Formula; Space group; Theory; Remark; Result
CdMnSeTe; Cm; LDA; -; net magnetisation per formula unit 0.00 μB
BaNi2As2O8; R-3; r2SCAN; -; net magnetic moment 0.00 μB per formula unit
Ti6PtZn5; Cmmm; r2SCAN; -; total spin moment 0.00 μB per formula unit
Y3CuSnS7; P63; r2SCAN; -; magnetic moment 0.00 μB per formula unit
AuVS2; R3m; r2SCAN; -; total magnetic moment 0.00 μB/formula unit
Mg2Zr2Ag; I4/mmm; r2SCAN; -; magnetic moment 0.00 μB per formula unit
RuCdSn4; I4/mcm; r2SCAN; -; magnetic moment per formula unit 0.00 μB
TaV2Pt8; C2/m; r2SCAN; -; total spin moment per formula unit 0.00 μB
Mn3Ni3AsP2; P-6; LDA; another spin order may be lower; net moment per formula unit 6.61 μB
hexagonal Ti5Si3; -; revPBE; -; magnetic moment 0.00 μB/formula unit
Rb2Pb2Te3; Pnma; r²SCAN+rVV10; -; net moment per formula unit 0.00 μB
SrCaFeOsO6; P21; r2SCAN; the magnetic order is undecided; magnetic moment per formula unit 0.00 μB